First-principles data

monoclinic ZrO2 (P21/c), Ca on Zr's site next to Ga on Zr's site by r2SCAN (remark: the host may rearrange around Ca_Zr–Ga_Zr(-1); the host may rearrange around Ca_Zr(0); a level of Ca_Zr–Ga_Zr may be missing) → binding energy (positive if they attract) (Ca_Zr(0) + Ga_Zr(-1) → Ca_Zr–Ga_Zr(-1)) 1.01 eV
diamond-cubic Ge, (Li_i + Si_Ge) complex by HSE06 → binding energy (positive if they attract) (Si_Ge(0) + Li_i(+1) → Si_Ge–Li_i(+1)) -0.02 eV
α-GaN, (Mg_Ga + B_Ga) complex by r2SCAN → binding energy (positive if they attract) (B_Ga(0) + Mg_Ga(-1) → B_Ga–Mg_Ga(-1)) 0.11 eV
cubic BAs (F-43m), Si on As's site next to Si on As's site by HSE06 → binding energy (positive if they attract) (Fermi level at the valence band's top) -0.08 eV, binding energy (positive if they attract) (Fermi level at mid-gap) -0.45 eV, binding energy (positive if they attract) (Fermi level at the conduction band's bottom) -0.45 eV, binding energy (positive if they attract) (between neutral defects) -0.08 eV
HfSiO4 (I41/amd, #141), (Y_Hf + P_Si) complex by r2SCAN (remark: some electrons of P_Si–Y_Hf(-4) may be the host's own; P_Si–Y_Hf(-4) may not be converged; some electrons of P_Si(-3) may be the host's own) → binding energy (positive if they attract) (P_Si(-3) + Y_Hf(-1) → P_Si–Y_Hf(-4)) -0.60 eV
wurtzite ZnO, (Sn_Zn + Al_Zn) complex by HSE06 → binding energy (positive if they attract) (Al_Zn(+1) + Sn_Zn(+2) → Al_Zn–Sn_Zn(+3)) -0.78 eV, binding energy (positive if they attract) (Al_Zn(+1) + Sn_Zn(+1) + e⁻ → Al_Zn–Sn_Zn(+1)) 0.05 eV
alpha-quartz GeO2 (P3121), vacancy of O next to a vacancy of O by r2SCAN (remark: v_O–v_O(+2) may not be converged) → binding energy (positive if they attract) (v_O(0) + v_O(+2) → v_O–v_O(+2)) 0.54 eV
2H-WS2 (P63/mmc, #194), (v_W + v_S) complex by r2SCAN (remark: a lower state of v_S–v_W(-1) may be missing) → binding energy (positive if they attract) (v_S(0) + v_W(-1) → v_S–v_W(-1)) 1.81 eV
alpha-quartz SiO2 (P3221, #154), (N_O + C_O) complex by r2SCAN (remark: C_O–N_O(-3) may not be converged) → binding energy (positive if they attract) (C_O(-2) + N_O(-1) → C_O–N_O(-3)) -1.23 eV
baddeleyite-type HfO2, (Sr_Hf + S_O) complex by PBE0 → binding energy (positive if they attract) (S_O(+4) + Sr_Hf(-2) → S_O–Sr_Hf(+2)) 2.96 eV, binding energy (positive if they attract) (S_O(+2) + Sr_Hf(-2) → S_O–Sr_Hf(0)) 1.70 eV, binding energy (positive if they attract) (S_O(0) + Sr_Hf(-2) → S_O–Sr_Hf(-2)) 0.52 eV
wurtzite AlN (P63mc), S on N's site next to interstitial N by PBE0 → binding energy (positive if they attract) (S_N(+1) + N_i(0) → S_N–N_i(+1)) -0.46 eV, binding energy (positive if they attract) (S_N(+1) + N_i(-1) → S_N–N_i(0)) 0.83 eV
monoclinic Ga2O3, (Li_i + Al_Ga) complex by PBE0 → binding energy (positive if they attract) (Al_Ga(0) + Li_i(+1) → Al_Ga–Li_i(+1)) 0.00 eV
α-Al2O3, (Cu_i + Zn_Al) complex by PBE0 (remark: Zn_Al–Cu_i can rearrange into a lower defect) → binding energy (positive if they attract) (Zn_Al(-1) + Cu_i(+2) → Zn_Al–Cu_i(+1)) 1.14 eV, binding energy (positive if they attract) (Zn_Al(-1) + Cu_i(+1) → Zn_Al–Cu_i(0)) 0.76 eV